DFT-r2SCAN predicts that Co1 K1 S3 Zr1 (P2₁/m) has a mean electron effective mass of 0.73 electron masses.
r2SCAN+rVV10 predicts that tetragonal MgSiAs₂(110)/tetragonal AgAlS₂(110), coincidence cell 2 (remark: this method missed its lab check) has a valence offset (film less substrate) of 1.02 eV and a conduction offset (film less substrate) of -0.05 eV.
DFT-HSE06 predicts that Sr2MnSeO6 (I4/m) (remark: not the ground state) has a formation energy of -1.8 eV per atom.
DFT-PBEsol gives Ge1 Hf4 In1 N2 (P6̄m2) a bulk modulus of 167 GPa.
DFT-r2SCAN predicts that Ag6 Zn7 (R3̄m) has a mean Bader charge (Ag) of -0.13 e and a mean Bader charge (Zn) of 0.11 e.
DFT-r2SCAN gives Ag1 F6 Ti1 (Fm3̄m) (lattice fixed to that of HfAgF₆) a mean distance to the nearest neighbour of 1.946 Å and a mean distance from the Ti site to its 6 nearest neighbours of 1.897 Å.
DFT-r2SCAN predicts that zinc silicate (I4̄2m) has a density of 4.31 g/cm³ and a cohesive energy of 4.94 eV/atom. Experiment gives Zn2SiO4 (willemite, R-3) a density of 4 g/cm³.
Monte Carlo on r2SCAN's valleys predicts that As2 Rb2 Sn1 (Ibam) (bands: r2scan, direction: fastest, kelvin: 300, field: 100, length: 50) (remark: still rising where the simulation ends) has a maximum drift velocity of electrons of 0.43 10⁷ cm/s.
DFT-PBEsol predicts that Hf2 In1 N1 (P6₃/mmc) (temperature: 300, grain: 20) (remark: without scattering by electrons; metallic, and in good metals electrons carry most of the heat; the lattice part leaves out scattering by electrons, so may be too high) has a lattice thermal conductivity in its best direction at 300 K by the Boltzmann equation in PBEsol of 25.10 W/(m K), a mean lattice thermal conductivity with one isotope of each element at 300 K by the Boltzmann equation in PBEsol of 21.56 W/(m K), a lattice thermal conductivity along a at 300 K by the Boltzmann equation in PBEsol of 25.10 W/(m K), a lattice thermal conductivity along b at 300 K by the Boltzmann equation in PBEsol of 25.10 W/(m K) and a lattice thermal conductivity along c at 300 K by the Boltzmann equation in PBEsol of 10.95 W/(m K).
r2SCAN+U predicts that C2 Ce1 O6 Rb1 (C2/c) has a theoretical band gap of 2.1 eV.
DFT-r2SCAN gives 1212-type TlBa₂PrCu₂O₇ a formation energy of -2.0 eV per atom.
HSE12s predicts that Co1 Pd1 (P6̄m2) has a largest spin moment on one atom of 2.460 μB. Experimentally, Co1 Pd1 (phase not stated) has an ordered moment of 2 μB (for Co, neutron diffraction).